crystal & space group & system & method & Debye temperature from elastic constants [K] & experiment \\
\hline
2H-SiC & P63mc & - & GGA-PBEsol & 1140 & SiC (3C, F-43m): Debye temperature 1200 K (quoted as acoustic-phonon Debye temperature, approximate) \\
ZnCd$_{3}$S$_{4}$ & P$\bar{4}$m2, #115 & - & GGA-PBEsol & 242.8 & - \\
TiHfN$_{2}$ & P4/nmm, #129 & 2:2 superlattice & GGA-PBEsol & 625.8 & - \\
Al$_{2}$RhIr & P3m1, #156 & - & r²SCAN & 362.1 & - \\
HfTaC$_{2}$ & P4/mmm, #123 & with the lattice vectors of TaNbC$_{2}$ & GGA-PBEsol & 614.7 & - \\
InTiN$_{2}$ & P4/nmm, #129 & 2:2 superlattice & GGA-PBEsol & 634.5 & - \\
HgBeS$_{2}$ & P3m1, #156 & - & GGA-PBEsol & 277.1 & - \\
K$_{2}$IF & P4/mmm, #123 & - & GGA-PBEsol & 177.0 & - \\
CdYO2Br & P21/m & - & MACE-MPA-0 (machine-learned potential) & 220.1 & - \\
GaN & - & - & r²SCAN & 637.8 & Debye temperature 600 K (298 K) \\
ZnSiN$_{2}$ & R3m, #160 & - & GGA-PBEsol & 667.5 & - \\
IrRhCu2 & P3m1 & - & r²SCAN & 385.6 & - \\
ZnBeS$_{2}$ & P3m1, #156 & - & GGA-PBE & 461.4 & - \\
Mo$_{2}$Nb & I4/mmm, #139 & - & GGA-PBEsol & 430.7 & - \\
Mg$_{2}$CaSb$_{2}$ & P$\bar{3}$m1, #164 & - & GGA-PBEsol & 286.6 & - \\
CsCl-type PdCa & Pm$\bar{3}$m, #221 & - & r²SCAN & 235.7 & - \\
W$_{2}$TaTi & P4mm, #99 & - & r²SCAN & 282.4 & - \\
Sr$_{4}$Te$_{3}$O & Pm$\bar{3}$m, #221 & - & GGA-PBEsol & 235.1 & - \\
CdS & Cmc21 & - & PET-OMAD-S (machine-learned potential) & 213.2 & CdS (wurtzite, P63mc): Debye temperature 215 K (calorimetric, low-temperature limit) \\
AlCuRu$_{2}$ & I$\bar{4}$m2, #119 & - & GGA-PBEsol & 391.8 & - \\
GeSi$_{3}$ & P3m1, #156 & - & GGA-PBE & 520.8 & - \\
HAlO2 & Pmn21 & - & GGA-PBEsol & 1117 & - \\
AlInP$_{2}$ & P$\bar{4}$m2, #115 & - & GGA-PBEsol & 374.3 & - \\
SnCsAs & P6$_{3}$mc, #186 & - & GGA-PBEsol & 177.7 & - \\
Bi$_{2}$Co$_{2}$TiZr & P$\bar{4}$m2, #115 & - & LDA & 310.2 & - \\
W$_{2}$Nb & I4/mmm, #139 & - & GGA-PBEsol & 367.7 & - \\
HfTiCN & P3m1, #156 & - & GGA-PBEsol & 591.8 & - \\
Sn2GeSi & P-4m2 & +2.4% biaxial strain in the (001) plane & GGA-PBEsol & 282.7 & - \\
defect chalcopyrite Ga$_{2}$CdSe$_{4}$ & I$\bar{4}$, #82 & - & GGA-PBEsol & 220.2 & - \\
wurtzite BP & - & - & PET-OMAD-S (machine-learned potential) & 981.9 & BP (F-43m): Debye temperature 985 K \\
CdZnO$_{2}$ & P4/mmm, #123 & - & GGA-PBEsol & 398.2 & - \\
Al$_{2}$CuNi & P4/mmm, #123 & - & GGA-PBEsol & 482.2 & - \\